Computed values

Compound & Symmetry & Theory & Result \\
\hline
As2HfSe2Zr & #44 & r2SCAN & Hf 5d contribution to N(EF) in states per eV per Hf atom 0.20; Zr 4d contribution to N(EF) in states per eV per Zr atom 0.22; As 4s contribution to N(EF) in states per eV per As atom 0.003; As 4p contribution to N(EF) in states per eV per As atom 0.13; Se 4p contribution to N(EF) in states per eV per Se atom 0.053 \\
SbSe2Zr2 & #166 & r2SCAN+rVV10 & Zr 4d contribution to N(EF) in states per eV per Zr atom 1.04; Sb 5s contribution to N(EF) in states per eV per Sb atom 0.016; Sb 5p contribution to N(EF) in states per eV per Sb atom 0.12; Se 4p contribution to N(EF) in states per eV per Se atom 0.19 \\
MoB3 & R-3m & r2SCAN & Mo 4d contribution to N(EF) in states per eV per Mo atom 0.21; B 2p contribution to N(EF) in states per eV per B atom 0.064 \\
La2ScZrAs4 & P2/m & r2SCAN & La 5d contribution to N(EF) in states per eV per La atom 0.30; La 4f contribution to N(EF) in states per eV per La atom 0.067; Sc 3d contribution to N(EF) in states per eV per Sc atom 0.26; Zr 4d contribution to N(EF) in states per eV per Zr atom 0.61; As 4s contribution to N(EF) in states per eV per As atom 0.002; As 4p contribution to N(EF) in states per eV per As atom 0.078 \\